Simulation summary

1. La2CoIn8 (P4/mmm): SevenNet-l3i5 (machine-learned potential) bulk modulus 56 GPa
2. Ge2MgSe3 (Immm): r²SCAN shifted to the HSE06 gap index of refraction along a at a wavelength of 589 nm 5.28, n (E ∥ b, λ = 589 nm) 5.29, refractive index nc at 589 nm 5.20